First-principles data

Within hybrid DFT (HSE06), a nearest-neighbor C_Al–Y_Al pair in alpha-Al2O3 (remark: C_Al–Y_Al(-3) can rearrange into a lower defect; C_Al–Y_Al(-3) is lower with its parts further apart; C_Al–Y_Al(-3) has rearranged away from the named sites) is found to have a total magnetic moment in charge state -3 of 0 Bohr magnetons.
Within hybrid DFT (HSE06), a nearest-neighbor Sc_Si–H_i pair in 4H-SiC is found to have a total magnetic moment in charge state 0 of 0 Bohr magnetons and a total magnetic moment in charge state -2 of 0 Bohr magnetons.
Within hybrid DFT (HSE06), a nearest-neighbor N_P–S_P pair in zinc-blende InP in F-43m is found to have a total magnetic moment in charge state +1 of 0 Bohr magnetons.